Calculations on Hf3ZrTiN5 (Imm2, #44) with DFT (PBE) yield a volume of the conventional unit cell of 228.0 Å³ and a number of formula units Z of 2.
Calculations on D022 TiAl3 (I4/mmm) with DFT (PBEsol) yield a cell volume (Z = 2) of 124.6 Å³.
With DFT (PBE), we obtain for LaGdO2Te (P3m1, #156) a unit cell volume of 106.7 Å³, a number of atoms in the cell of 5 and a volume per atom of 21.35 Å³.
With hybrid DFT (HSE06), we obtain for Rb2TeBr6 (I4/m, #87) a volume of the unit cell of 667.7 Å³ and a number of atoms in the cell of 18.
With WC, we obtain for TaNb2Al9 (Fmmm, #69) a cell volume V (Z = 4) of 753.7 Å³.
Calculations on SnGeSi (Cm, #8) with hybrid DFT (HSE06) yield a cell volume of 305.5 Å³ and a number of formula units Z of 4.
Calculations on zinc blende SnC with DFT (PBEsol) yield a unit cell volume of 127.2 Å³, a number of formula units Z of 4 and a volume per atom of 15.90 Å³.
With DFT (r2SCAN), we obtain for Ba10CuB5N12 (P4_2/mnm, #136) a conventional cell volume (56 atoms) of 1114 Å³ and a volume per atom of 19.90 Å³.
Calculations on Lu3Ge4 (Cmcm, #63) with DFT (r2SCAN) yield a volume of the conventional unit cell (28 atoms) of 577.9 Å³.
With r2SCAN+rVV10, we obtain for MgZnTe2 (Cm, #8) a cell volume of 491.5 Å³ and a number of atoms in the cell of 16.
Calculations on rock salt YSe with DFT (PBEsol) yield a cell volume of 183.7 Å³ and a number of formula units Z of 4.
Calculations on cubic BaZrO3 (Pm-3m, #221) with PET-MAD-S 1.6 (machine-learned potential) yield a unit cell volume (5 atoms) of 74.21 Å³.
With PET-OMat-S (machine-learned potential), we obtain for SiC (P42/mnm) a volume of the conventional unit cell (Z = 4) of 87.50 Å³.
With revTPSS, we obtain for rock-salt NaCl (Fm-3m) a unit cell volume of 181.1 Å³ and a number of formula units Z of 4.
With PET-MAD-S 1.6 (machine-learned potential), we obtain for B5P2AsBi2 (P1, #1) a unit cell volume of 150.4 Å³ and a number of atoms in the cell of 10.
With DFT (PBE), we obtain for Sb2O3 (P3221) a volume of the unit cell (15 atoms) of 261.3 Å³ and a volume per atom of 17.42 Å³.